Within r²SCAN, orthorhombic Ti2CrIr2CuGa2 (Fmm2, no. 42) is found to have a formation enthalpy of -0.52 eV/atom.
Within r²SCAN-L, tetragonal Cu4Ag4Ge (I4/mmm, no. 139) (remark: doubtful: it includes the strain energy of another functional's geometry) is found to have a formation enthalpy of 0.15 eV/atom.